Computed values

Crystal, Space group, System, Functional, Remark, Result
monoclinic PbMnInBr₅, "C2/c, #15", -, r2SCAN+U+rVV10, -, occupied In 5s band center relative to the valence band maximum -1.99 eV; electron occupation of the 5p subshell per indium atom 0.8; electron occupation of the 4p subshell per bromine atom 5.5; occupied Br 4p band center relative to the valence band maximum -2.03 eV
tetragonal FeIr₃Al₂, "P4/mmm, #123", -, r2SCAN meta-GGA, -, computed band gap in the presence of spin-orbit coupling 0.00 eV
trigonal Ni₂MnO₃, "P3̄m1, #164", -, r2SCAN meta-GGA, -, V/N 9.5 Å³/atom
rhombohedral CaReF₆, "R3̄, #148", "uniaxially strained by -2.4% along [0001], zero transverse strain", B1WC, -, optical absorption threshold at 10 per micron 7.644 eV; reflectivity at 589 nm 3.407 %; index of refraction at 589 nm 1.453; 589 nm extinction coefficient 0.000; index of refraction at 193 nm 1.597; 193 nm extinction coefficient 0.002
Zr3TiO8, I-42m, interstitial H, DD-RSH-CAM, -, ε(+/0) − Ev 4.23 eV; ε(0/-) − Ev 5.26 eV
non-crystalline Hf₁₆.₆₇Si₁₆.₆₇O₆₆.₆₇ (at.%), -, "N_{O} center, avg. over sites", HSE06 hybrid DFT, this method failed its lab check; a learned potential made the glass, effective correlation energy U for charge state 0 0.62 eV
Sc6CrO12, R-3, -, HSE06 hybrid DFT, -, computed VBM–CBM gap 1.93 eV
tetragonal YCuAuGa₂, "P4/nmm, #129", -, r2SCAN meta-GGA, -, zz component of the Y electric-field-gradient tensor in its principal axis system 1.96 ×10²¹ V/m²; Y quadrupolar asymmetry parameter ηQ 0.00; zz component of the Cu electric-field-gradient tensor in its principal axis system 0.61 ×10²¹ V/m²; Cu quadrupolar asymmetry parameter ηQ 0.00; absolute value of eQV_zz/h at the copper nucleus 3.26 MHz; highest Cu NQR frequency 1.63 MHz
hexagonal SrPdCu₄, "P6̄m2, #187", -, N12, -, V/N 16.2 Å³/atom
CuAu-ordered CuAlSe2, P-4m2, at 300 K, r2SCAN+rVV10, -, phonon thermal conductivity along the a axis 2.6 W/m-K; lattice thermal conductivity along the b axis 2.6 W/m-K; lattice thermal conductivity κl in the c direction 0.70 W/m-K
MAX-phase Nb₂GaC, -, -, "r2SCAN, for the best-conducting or the mean polarisation", above a zero of ε1 at 1.54 eV that is too damped to count, lowest plasmon energy ħω_p (highest-conductivity or averaged polarization) 19.94 eV
orthorhombic SrS₃, "Aea2, #41", conduction electrons, r2SCAN + spin-orbit coupling, -, thermopower at 900 K for a doping level of 1e+18 cm⁻³ -728 μV K⁻¹; thermopower at 900 K for a doping level of 1e+19 cm⁻³ -538 μV K⁻¹; thermopower at 900 K for a doping level of 1e+20 cm⁻³ -342 μV K⁻¹; thermopower at 900 K for a doping level of 1e+21 cm⁻³ -158 μV K⁻¹
In5GaSn, Imma, -, r2SCAN meta-GGA, -, average Bader volume per In atom 26.5 Å³; average Bader volume per Ga atom 20.3 Å³; average Bader volume per Sn atom 28.9 Å³
D024 ZrPt₃, "P6₃/mmc, #194", positive charge carriers (holes), r2SCAN + spin-orbit coupling, "The undoped crystal's own electrons and holes change the coefficient by 10 μV/K or more up to 10²⁰ per cm³ at 300 K, up to 10²¹ at 600 K and up to 10²¹ at 900 K, and the second set's often at heavier doping and lower temperature too. Those values, of which some even have their sign reversed, hang on the overlap, and on giving electrons and holes the same relaxation time. HSE06 gives these bands no gap", thermopower at 600 K for a doping level of 1e+18 cm⁻³ -6 μV K⁻¹; thermopower at 600 K for a doping level of 1e+19 cm⁻³ -6 μV K⁻¹; thermopower at 600 K for a doping level of 1e+20 cm⁻³ -5 μV K⁻¹; thermopower at 600 K for a doping level of 1e+21 cm⁻³ 12 μV K⁻¹
Rb2Te3, Pnma, -, r2SCAN+rVV10, -, C44 9.5 GPa; C55 15.3 GPa; C66 8.8 GPa
BaFeCr2O8, P-1, -, HSE06 hybrid DFT, -, computed direct band gap 1.63 eV